Simulation summary

CHGNet 0.3.0 (machine-learned potential) gives cubic perovskite NbBaO3 in Pm-3m, cubic a cell volume V (Z = 1) of 71.61 Å³.
WC gives La2SbTe in P4/mmm, tetragonal a cell volume V of 132.4 Å³ and a number of atoms in the cell of 4.
SevenNet-l3i5 (machine-learned potential) gives ordered Zr0.25Hf0.75N in R-3m, rhombohedral a cell volume V (hexagonal axes) of 283.9 Å³ and a number of atoms in the cell of 24.
PET-MAD-S 1.6 (machine-learned potential) predicts that Ca2NbN3 in C2/c has a cell volume V (Z = 8) of 749.4 Å³.
DFT-PBEsol gives TiHfPbSrO6 in Pmmm, orthorhombic a cell volume V (10 atoms) of 128.2 Å³.
DFT-HSE06 gives SrCO3 in P21/m a cell volume V (10 atoms) of 135.4 Å³.
DFT-HSE06 gives Al5Cu3NiRh in P4mm, tetragonal a cell volume V of 129.1 Å³ and a number of formula units Z of 1.
PET-MAD-S 1.6 (machine-learned potential) predicts that Pd3TaSi2 in P4/mmm, tetragonal has a cell volume V of 87.09 Å³ and a number of atoms in the cell of 6.
PET-OMat-S (machine-learned potential) predicts that Cu3Ag2 in C2/m, monoclinic has a cell volume V of 143.9 Å³ and a number of formula units Z of 2.
PET-MAD-S 1.6 (machine-learned potential) gives AlInNSb in R3m, rhombohedral a cell volume V (hexagonal axes, 12 atoms) of 258.6 Å³.
DFT-PBE gives ZnCu2 in I4/mmm a cell volume V of 75.62 Å³, a number of atoms in the cell of 6 and a volume per atom of 12.60 Å³.
DFT-r2SCAN gives Pt2Na3RbC4 in P21/m, monoclinic a cell volume V of 399.8 Å³, a number of atoms in the cell of 20 and a volume per atom of 19.99 Å³.
DFT (LDA) predicts that CuAg3I4 in R-3m, rhombohedral has a cell volume V (hexagonal axes, Z = 3) of 605.9 Å³.
PET-OMat-S (machine-learned potential) predicts that In7AlP3Sb5 in P3m1 has a cell volume V (16 atoms) of 509.1 Å³.
MACE-MPA-0 (machine-learned potential) predicts that MoCo2IrSi5 in Cm has a cell volume V of 260.0 Å³ and a number of atoms in the cell of 18.
DFT-r2SCAN gives PdPo7O16 in P-1, triclinic a cell volume V (Z = 2) of 702.2 Å³.
PBEsol+D3(BJ)-ATM gives α-MgH2 in P42/mnm a cell volume V (6 atoms) of 58.50 Å³.
DFT-PBEsol gives Sr4RhSbO8 in C2/m a cell volume V (Z = 2) of 394.7 Å³ and a volume per atom of 14.10 Å³.
DFT-r2SCAN predicts that BaAgSn in P63/mmc has a cell volume V of 197.5 Å³ and a number of atoms in the cell of 6.
DFT-PBE predicts that NiMoWAl in F-43m, cubic has a cell volume V of 231.6 Å³ and a number of atoms in the cell of 16.
DFT-r2SCAN predicts that Ga9ZnZr2 in P4/mmm, tetragonal has a cell volume V of 205.1 Å³ and a number of formula units Z of 1.
DFT-r2SCAN predicts that Mo2La3N3O4 in I-4m2, tetragonal has a cell volume V of 327.1 Å³ and a number of atoms in the cell of 24.
DFT-r2SCAN gives CdCu2GeTe4 in I-4, tetragonal a cell volume V (Z = 2) of 460.0 Å³ and a volume per atom of 28.75 Å³.
DFT-r2SCAN gives RuLiO2 in Pnnm, orthorhombic a cell volume V of 69.60 Å³ and a number of atoms in the cell of 8.